Computed values

PET-OMat-S (machine-learned potential) gives LaAu2ZnSi (I-4m2) a unit-cell volume (Z = 2) of 207.6 Å³.
GFN1-xTB (tight binding) gives Ge4Si (I-4m2) a unit-cell volume of 477.0 Å³ and a number of atoms in the cell of 20.
GGA-PBE predicts that LuInO3 (Pnma) has a unit-cell volume of 256.4 Å³ and a number of formula units Z of 4.
SevenNet-0 (machine-learned potential) gives ordered Hf3Zr0.5Ti0.5N (Fm-3m, #225) a unit-cell volume of 742.3 Å³ and a number of atoms in the cell of 40.
r²SCAN gives Pb2MgCdSn2Se6 (C2, #5) a unit-cell volume of 633.5 Å³ and a number of formula units Z of 2.
GGA-PBEsol gives Ti12HfIn3 (Imm2) a unit-cell volume of 562.9 Å³, a number of formula units Z of 2 and a volume per atom of 17.59 Å³.
r²SCAN predicts that HfNb2Al (P4_2/mmc, #131) has a unit-cell volume (8 atoms) of 147.0 Å³.
GGA-PBE gives Ni2AlSi3 (Pn-3m, #224) a unit-cell volume of 163.3 Å³, a number of atoms in the cell of 12 and a volume per atom of 13.61 Å³.